r2SCAN with spin–orbit coupling predicts that SrPt4P6 [C2/c, no. 15] (remark: The undoped crystal's own electrons and holes change the coefficient by 10 μV/K or more up to 10¹⁸ per cm³ at 600 K and up to 10¹⁹ at 900 K, and the second set's often at heavier doping and lower temperature too. Those values, of which some even have their sign reversed, hang on the gap, and on giving electrons and holes the same relaxation time. r2SCAN usually makes a gap too narrow. HSE06 gives these bands a gap of 0.84 eV) has an intrinsic Seebeck coefficient along the least conductive principal axis at room temperature of 81 μV/K, an intrinsic Seebeck coefficient along the least conductive principal axis at 600 K of 30 μV/K and an intrinsic Seebeck coefficient along the least conductive principal axis at 900 K of -10 μV/K. HSE06 with spin–orbit coupling gives Ba2MgP2 [Cmc21, no. 36] an intrinsic Seebeck coefficient along the a axis at 900 K of -464 μV/K, an undoped thermopower at 900 K with ∇T along b of -320 μV/K and a thermoelectric power of the undoped crystal parallel to the c axis at 900 K of -376 μV/K. r2SCAN with spin–orbit coupling gives Au3SnP7 [P21/m, no. 11] (remark: The undoped crystal's own electrons and holes change the coefficient by 10 μV/K or more up to 10¹⁹ per cm³ at 300 K, up to 10²⁰ at 600 K and up to 10²⁰ at 900 K, and the second set's often at heavier doping and lower temperature too. Those values, of which some even have their sign reversed, hang on the gap, and on giving electrons and holes the same relaxation time. r2SCAN usually makes a gap too narrow. HSE06 gives these bands a gap of 0.47 eV) an intrinsic Seebeck coefficient along the least conductive principal axis at room temperature of 287 μV/K, an intrinsic Seebeck coefficient along the least conductive principal axis at 600 K of 175 μV/K and an intrinsic Seebeck coefficient along the least conductive principal axis at 900 K of 111 μV/K. HSE06 with spin–orbit coupling gives AuSnAs [C2, no. 5] an intrinsic Seebeck coefficient along the least conductive principal axis at room temperature of -131 μV/K, an intrinsic Seebeck coefficient along the least conductive principal axis at 600 K of -166 μV/K and an intrinsic Seebeck coefficient along the least conductive principal axis at 900 K of -156 μV/K. r2SCAN with spin–orbit coupling predicts that GaGeTe [R-3m] (remark: The undoped crystal's own electrons and holes change the coefficient by 10 μV/K or more up to 10¹⁸ per cm³ at 600 K and up to 10¹⁹ at 900 K, and the second set's often at heavier doping and lower temperature too. Those values, of which some even have their sign reversed, hang on the gap, and on giving electrons and holes the same relaxation time. r2SCAN usually makes a gap too narrow. HSE06 gives these bands a gap of 0.80 eV) has an intrinsic Seebeck coefficient along the a axis at room temperature of -551 μV/K, an intrinsic Seebeck coefficient along the a axis at 600 K of -374 μV/K, an intrinsic Seebeck coefficient along the a axis at 900 K of -302 μV/K, a thermoelectric power of the undoped crystal parallel to the c axis at room temperature of 390 μV/K, a thermoelectric power of the undoped crystal parallel to the c axis at 600 K of 185 μV/K and a thermoelectric power of the undoped crystal parallel to the c axis at 900 K of 118 μV/K. r2SCAN with spin–orbit coupling predicts that CuTe2Br [P21/c, no. 14] (remark: The undoped crystal's own electrons and holes change the coefficient by 10 μV/K or more up to 10¹⁸ per cm³ at 600 K and up to 10²⁰ at 900 K, and the second set's often at heavier doping and lower temperature too. Those values, of which some even have their sign reversed, hang on the gap, and on giving electrons and holes the same relaxation time. r2SCAN usually makes a gap too narrow. HSE06 gives these bands a gap of 1.25 eV) has an intrinsic Seebeck coefficient at 600 K of -283 μV/K and an intrinsic Seebeck coefficient at 900 K of -230 μV/K. HSE06 with spin–orbit coupling gives WMo2Te4Se2 [P3m1, no. 156] an intrinsic Seebeck coefficient along the a axis at 600 K of -356 μV/K and an intrinsic Seebeck coefficient along the a axis at 900 K of -282 μV/K. r2SCAN with spin–orbit coupling predicts that IrSb2 [P21/c] (remark: The undoped crystal's own electrons and holes change the coefficient by 10 μV/K or more up to 10¹⁸ per cm³ at 600 K and up to 10¹⁹ at 900 K, and the second set's often at heavier doping and lower temperature too. Those values hang on the gap, and on giving electrons and holes the same relaxation time. HSE06 gives these bands a gap of 0.81 eV) has an intrinsic Seebeck coefficient along the least conductive principal axis at room temperature of 703 μV/K, an intrinsic Seebeck coefficient along the least conductive principal axis at 600 K of 355 μV/K and an intrinsic Seebeck coefficient along the least conductive principal axis at 900 K of 239 μV/K. r2SCAN with spin–orbit coupling predicts that SbAsSe3 [P21/m, no. 11] (remark: The undoped crystal's own electrons and holes change the coefficient by 10 μV/K or more up to 10¹⁹ per cm³ at 600 K and up to 10²⁰ at 900 K, and the second set's often at heavier doping and lower temperature too. Those values, of which some even have their sign reversed, hang on the gap, and on giving electrons and holes the same relaxation time. r2SCAN usually makes a gap too narrow. HSE06 gives these bands a gap of 0.54 eV) has an intrinsic Seebeck coefficient along the least conductive principal axis at room temperature of -275 μV/K, an intrinsic Seebeck coefficient along the least conductive principal axis at 600 K of -56 μV/K and an intrinsic Seebeck coefficient along the least conductive principal axis at 900 K of -124 μV/K. HSE06 with spin–orbit coupling predicts that MgHgS2 [R3m, no. 160] has an intrinsic Seebeck coefficient along the a axis at 900 K of -520 μV/K and a thermoelectric power of the undoped crystal parallel to the c axis at 900 K of -930 μV/K. HSE06 with spin–orbit coupling predicts that BiAsSe3 [P21/m] has an intrinsic Seebeck coefficient along the least conductive principal axis at room temperature of 19 μV/K, an intrinsic Seebeck coefficient along the least conductive principal axis at 600 K of -105 μV/K and an intrinsic Seebeck coefficient along the least conductive principal axis at 900 K of -91 μV/K. r2SCAN with spin–orbit coupling predicts that AuGaO2 [R-3m, no. 166] (remark: The undoped crystal's own electrons and holes change the coefficient by 10 μV/K or more up to 10¹⁸ per cm³ at 300 K, up to 10²⁰ at 600 K and up to 10²⁰ at 900 K, and the second set's often at heavier doping and lower temperature too. Those values hang on the gap, and on giving electrons and holes the same relaxation time. r2SCAN usually makes a gap too narrow. HSE06 gives these bands a gap of 0.94 eV) has an intrinsic Seebeck coefficient at room temperature of 92 μV/K, an intrinsic Seebeck coefficient at 600 K of 66 μV/K and an intrinsic Seebeck coefficient at 900 K of 46 μV/K. r2SCAN with spin–orbit coupling predicts that BaNiC2 [Amm2, no. 38] (remark: The undoped crystal's own electrons and holes change the coefficient by 10 μV/K or more up to 10¹⁸ per cm³ at 300 K, up to 10²⁰ at 600 K and up to 10²⁰ at 900 K, and the second set's often at heavier doping and lower temperature too. Those values, of which some even have their sign reversed, hang on the gap, and on giving electrons and holes the same relaxation time. r2SCAN usually makes a gap too narrow. HSE06 gives these bands a gap of 0.77 eV) has a thermoelectric power of the undoped crystal parallel to the c axis at room temperature of 275 μV/K, a thermoelectric power of the undoped crystal parallel to the c axis at 600 K of 167 μV/K and a thermoelectric power of the undoped crystal parallel to the c axis at 900 K of 127 μV/K. HSE06 with spin–orbit coupling gives KAgSe [P4/nmm, no. 129] an intrinsic Seebeck coefficient at 900 K of -492 μV/K. r2SCAN with spin–orbit coupling gives Zn2TeS [P-4m2] an intrinsic Seebeck coefficient at 600 K of -498 μV/K and an intrinsic Seebeck coefficient at 900 K of -340 μV/K. r2SCAN with spin–orbit coupling gives Au2SnS3 [Cmc21, no. 36] an intrinsic Seebeck coefficient along the a axis at 900 K of -132 μV/K, an undoped thermopower at 900 K with ∇T along b of -526 μV/K and a thermoelectric power of the undoped crystal parallel to the c axis at 900 K of 175 μV/K. r2SCAN with spin–orbit coupling predicts that Ag2BeSiTe4 [I-4, no. 82] has an intrinsic Seebeck coefficient along the a axis at 600 K of -157 μV/K, an intrinsic Seebeck coefficient along the a axis at 900 K of -52 μV/K, a thermoelectric power of the undoped crystal parallel to the c axis at 600 K of 77 μV/K and a thermoelectric power of the undoped crystal parallel to the c axis at 900 K of 101 μV/K. r2SCAN with spin–orbit coupling predicts that Ba2TeSe3 [Immm, no. 71] (remark: The undoped crystal's own electrons and holes change the coefficient by 10 μV/K or more up to 10²¹ per cm³ at 300 K, up to 10²¹ at 600 K and up to 10²¹ at 900 K, and the second set's often at heavier doping and lower temperature too. Those values, of which some even have their sign reversed, hang on the overlap, and on giving electrons and holes the same relaxation time. r2SCAN can close a real gap. HSE06 gives these bands no gap) has a thermoelectric power of the undoped crystal parallel to the c axis at 600 K of 30 μV/K and a thermoelectric power of the undoped crystal parallel to the c axis at 900 K of 47 μV/K. r2SCAN with spin–orbit coupling predicts that YNbPd2Sn2 [Pmn21] (remark: The undoped crystal's own electrons and holes change the coefficient by 10 μV/K or more up to 10¹⁹ per cm³ at 600 K and up to 10²⁰ at 900 K, and the second set's often at heavier doping and lower temperature too. Those values, of which some even have their sign reversed, hang on the gap, and on giving electrons and holes the same relaxation time. HSE06 gives these bands a gap of 0.54 eV) has an intrinsic Seebeck coefficient at room temperature of -99 μV/K, an intrinsic Seebeck coefficient at 600 K of -97 μV/K and an intrinsic Seebeck coefficient at 900 K of -79 μV/K. r2SCAN with spin–orbit coupling gives SrTa2N4 [Cmcm, no. 63] (remark: The undoped crystal's own electrons and holes change the coefficient by 10 μV/K or more up to 10¹⁸ per cm³ at 600 K and up to 10¹⁹ at 900 K, and the second set's often at heavier doping and lower temperature too. Those values, of which some even have their sign reversed, hang on the gap, and on giving electrons and holes the same relaxation time. r2SCAN usually makes a gap too narrow. HSE06 gives these bands a gap of 1.15 eV) an intrinsic Seebeck coefficient along the a axis at room temperature of -592 μV/K, an intrinsic Seebeck coefficient along the a axis at 600 K of -370 μV/K, an intrinsic Seebeck coefficient along the a axis at 900 K of -273 μV/K, an undoped thermopower at room temperature with ∇T along b of -586 μV/K, an undoped thermopower at 600 K with ∇T along b of -338 μV/K and an undoped thermopower at 900 K with ∇T along b of -245 μV/K. r2SCAN with spin–orbit coupling gives Na2HgPb [F-43m, no. 216] (remark: The undoped crystal's own electrons and holes change the coefficient by 10 μV/K or more up to 10²⁰ per cm³ at 300 K, up to 10²¹ at 600 K and up to 10²¹ at 900 K, and the second set's often at heavier doping and lower temperature too. Those values, of which some even have their sign reversed, hang on the overlap, and on giving electrons and holes the same relaxation time. r2SCAN can close a real gap. HSE06 gives these bands no gap) an intrinsic Seebeck coefficient at room temperature of -16 μV/K, an intrinsic Seebeck coefficient at 600 K of -32 μV/K and an intrinsic Seebeck coefficient at 900 K of -47 μV/K. HSE06 with spin–orbit coupling gives Cd2Zn2Te3Se [C2, no. 5] a S (undoped, highest-σ direction, 900 K) of -515 μV/K, a S (undoped, second-best conducting axis, 900 K) of -569 μV/K and an intrinsic Seebeck coefficient along the least conductive principal axis at 900 K of -616 μV/K. r2SCAN with spin–orbit coupling predicts that CaSnSeS [Pmm2, no. 25] (remark: The undoped crystal's own electrons and holes change the coefficient by 10 μV/K or more up to 10¹⁸ per cm³ at 300 K, up to 10¹⁹ at 600 K and up to 10¹⁹ at 900 K, and the second set's often at heavier doping and lower temperature too. Those values hang on the gap, and on giving electrons and holes the same relaxation time. r2SCAN usually makes a gap too narrow. HSE06 gives these bands a gap of 0.13 eV) has an intrinsic Seebeck coefficient along the a axis at room temperature of 6 μV/K, an intrinsic Seebeck coefficient along the a axis at 600 K of -17 μV/K, an intrinsic Seebeck coefficient along the a axis at 900 K of -39 μV/K, an undoped thermopower at room temperature with ∇T along b of 106 μV/K, an undoped thermopower at 600 K with ∇T along b of 147 μV/K and an undoped thermopower at 900 K with ∇T along b of 158 μV/K. HSE06 with spin–orbit coupling predicts that Ba2Zn2O2TeSe [P3m1] has an intrinsic Seebeck coefficient along the a axis at 900 K of -249 μV/K and a thermoelectric power of the undoped crystal parallel to the c axis at 900 K of -1011 μV/K.